Simulation summary

r2SCAN+rVV10 with HSE06 band edges run on monolayer HfS2 stacked on monolayer WTeS finished: conduction band step from WTeS to HfS2 = -0.471 eV
r2SCAN+rVV10 with HSE06 band edges run on monolayer In2Se3-oct stacked on monolayer SnS2 finished: conduction band step from SnS2 to In2Se3-oct = -0.462 eV
r2SCAN+rVV10 with HSE06 band edges run on monolayer MoSi2N4 stacked on monolayer PbFI finished: conduction band step from PbFI to MoSi2N4 = 0.611 eV
r2SCAN+rVV10 with HSE06 band edges run on monolayer SnO stacked on monolayer phosphorene finished: conduction band step from phosphorene to SnO = 1.60 eV
r2SCAN+rVV10 with HSE06 band edges run on monolayer MoTeS stacked on monolayer HfSe2 finished: conduction band step from HfSe2 to MoTeS = 0.0163 eV
r2SCAN+rVV10 with HSE06 band edges run on monolayer ZrSSe stacked on monolayer MoTe2 (remark: unreliable, as it has next to no gap) finished: conduction band step from MoTe2 to ZrSSe = -1.09 eV
r2SCAN+rVV10 with HSE06 band edges run on monolayer HfSe2 stacked on monolayer GeS finished: conduction band step from GeS to HfSe2 = -1.58 eV
r2SCAN+rVV10 with HSE06 band edges run on monolayer MoTe2 stacked on monolayer PdS2 finished: conduction band step from PdS2 to MoTe2 = 0.233 eV
r2SCAN+rVV10 with HSE06 band edges run on monolayer ZrS3 stacked on monolayer GaSe finished: conduction band step from GaSe to ZrS3 = -1.25 eV